Calculated properties

Compound  Symmetry  Case  Functional  Lowest zone-center optical phonon frequency (negative if imaginary) [cm-1]
Ta$_4$Cu intermetallic  Fmmm  -  PET-OMAD-S (machine-learned potential)  46.28
cadmium zinc telluride (Cd$_3$Zn$_2$Te$_5$)  R3m  uniaxially strained by -1.5% along [11-20]  DFT-HSE06  23.36